First-principles data

Ti3MoMn6Al2 (P3m1)
functional: r²SCAN
cell volume V: 170.9 Å³
number of formula units Z: 1

D019 Ni3Zr
functional: r²SCAN
unit cell volume: 102.6 Å³
number of atoms in the cell: 8

SbTe2 (P-3m1)
functional: r2SCAN+D4
unit cell volume: 96.42 Å³
number of atoms in the cell: 3

HfO8Si2Sn (P-1)
functional: GGA-PBEsol
cell volume V (Z = 1): 119.7 Å³

layered antiperovskite Br3Li7O2
functional: r²SCAN
unit-cell volume: 331.5 Å³
number of atoms in the cell: 24
volume per atom: 13.81 Å³

W (Im-3m)
functional: SevenNet-l3i5 (machine-learned potential)
cell volume V (2 atoms): 32.43 Å³

MnCrF6 (R-3)
functional: r²SCAN
unit-cell volume (hexagonal axes, 24 atoms): 285.7 Å³
volume per atom: 11.90 Å³

Br2Mg (I-42d)
functional: GGA-PBEsol
volume of the conventional unit cell: 399.0 Å³
number of formula units Z: 4

K4PaNp3O12 (R-3)
functional: r2SCAN+U
unit-cell volume (hexagonal axes, Z = 3): 966.0 Å³

CMo2NTi2 (I-4m2)
functional: r²SCAN
unit cell volume: 151.9 Å³
number of atoms in the cell: 12

B15Cu16GaS32 (P-4)
functional: r2SCANh
cell volume: 916.5 Å³
number of atoms in the cell: 64

Hf2N4Ti3 (P-3m1)
functional: revTPSS
volume of the conventional unit cell: 102.8 Å³
number of formula units Z: 1

La2YGaO6 (R-3)
functional: r²SCAN
unit cell volume (hexagonal axes): 406.2 Å³
number of formula units Z: 3

N2SnZn (R3m)
functional: LDA
unit-cell volume (hexagonal axes, 12 atoms): 158.0 Å³
volume per atom: 13.17 Å³

NbVMo2 (Fm-3m)
functional: OFR2
volume of the unit cell (16 atoms): 244.9 Å³

OS7Sn4 (P1)
functional: GGA-PBE
volume of the unit cell: 259.9 Å³
number of atoms in the cell: 12
volume per atom: 21.66 Å³

Ag2PdSn4 (R-3m)
functional: r²SCAN
unit cell volume (hexagonal axes, Z = 3): 487.7 Å³

Nb2S (P4/nmm)
functional: HSE06+D3(BJ)
volume of the conventional unit cell (6 atoms): 94.92 Å³
volume per atom: 15.82 Å³

Rh2Si2Sr (Fddd)
functional: r²SCAN
cell volume V (Z = 8): 767.6 Å³

Li4Mn12Nd6Pd (Im-3m)
functional: GGA-PBE
unit cell volume: 907.6 Å³
number of atoms in the cell: 46

Zr2Ni (I4/mcm)
functional: GGA-PBEsol
conventional cell volume: 212.4 Å³
number of atoms in the cell: 12

LaH2I3 (C2/m)
functional: r2SCAN+rVV10
volume of the conventional unit cell (24 atoms): 878.4 Å³

Cl12Cs4HfSn (R-3m)
functional: PET-OMat-S (machine-learned potential)
unit cell volume (hexagonal axes, Z = 3): 1865 Å³
volume per atom: 34.54 Å³

BSeW4 (I-4m2)
functional: GGA-PBE
volume of the conventional unit cell: 183.9 Å³
number of formula units Z: 2
volume per atom: 15.33 Å³

CsS (P-6m2)
functional: LDA
conventional cell volume: 138.4 Å³
number of atoms in the cell: 4
volume per atom: 34.60 Å³

S2TeY2 (I41md)
functional: GGA-PBE
volume of the conventional unit cell (Z = 4): 786.6 Å³

TiNi2Al (Fm-3m)
functional: HSEsol
cell volume: 194.6 Å³
number of formula units Z: 4

BaSrNbTiO6 (Pmmm)
functional: GGA-PBEsol
unit cell volume: 127.3 Å³
number of formula units Z: 1
volume per atom: 12.73 Å³

CuCo2AuSn2 (P-3m1)
functional: GGA-PBE
unit cell volume: 92.93 Å³
number of formula units Z: 1

As2CdCsIn (C2/m)
functional: r2SCAN+rVV10
conventional cell volume (20 atoms): 650.0 Å³

C2LaNY2 (P-3m1)
functional: AM05
volume of the conventional unit cell: 99.84 Å³
number of formula units Z: 1
volume per atom: 16.64 Å³

ClO4SmY2 (P4/mmm)
functional: GGA-PBE
volume of the unit cell: 141.1 Å³
number of formula units Z: 1
volume per atom: 17.64 Å³